compound	space group	case	measured	functional	remark	result
tetragonal CaGa2Se4	I-4	-	CaGa2Se4 (BaIn2Se4 type, Fddd): density = 4.68 g/cm³ (directly measured density)	rev-vdW-DF2	-	D_calc 4.50 g/cm³
cubic CoCuAl2	Fm-3m	-	-	PET-OMat-S (machine-learned potential)	without LO-TO splitting	highest-frequency Γ mode without LO–TO splitting 312 1/cm
Cu4Mg3Ta2O10	C2/m	-	-	HSE06	-	computed band gap 3.00 eV
TaCoNiAl	P4mm	-	-	PBE	-	density of electronic states g(E) within roughly 0.2 eV on either side of the Fermi level 0.643 states/eV per atom; Fermi-surface average of v_F 3.669 10⁵ m/s
monoclinic Cs4BSe2I3	C2/m	ISPIN = 1	-	r2SCAN	-	computed band gap 3.96 eV
galena (PbS)	Fm-3m	+3.6% biaxial strain in the (001) plane, other dimensions held	unstrained PbS (rocksalt, Fm-3m): smallest direct gap = 0.41 eV (300 K, direct)	GW (G₀W₀@PBE)	-	computed E_g (direct) 0.955 eV
tetragonal MoGeSi	I4mm	-	-	PET-OMAD-S (machine-learned potential)	-	G_VRH 141.8 GPa; E_VRH 339.2 GPa; C11 338.9 GPa; C12 109.5 GPa; C13 91.73 GPa; C33 412.1 GPa
YPd2Bi	Fm-3m	compare: mixture	-	RPBE against the same mixture	-	E_RPBE(compound) − E_RPBE(competing-phase mixture) 69 meV per atom